Simulation summary

cubic Laves phase SrIr$_2$, -3% (001) biaxial strain by GGA-PBEsol -> (ρλ)_c 22.05 10⁻¹⁶ Ω m², energy relative to the unstrained structure 22.19 meV/atom, ⟨σ$_∥$⟩ (tension positive) -6.776 GPa
Janus SnSSe [P3m1], +1% biaxial strain in the (0001) plane by HSE -> theoretical direct gap E$_g$,dir 1.796 eV
ordered PbSe$_{0.2}$Te$_{0.8}$ [R$\bar{3}$m] by GGA-PBEsol -> lattice constant a 4.503 Å, c-axis lattice parameter 55.10 Å
anti-Ruddlesden-Popper Ba4Sb2O [I4/mmm] by r²SCAN+rVV10 -> electron band mass 0.25 m₀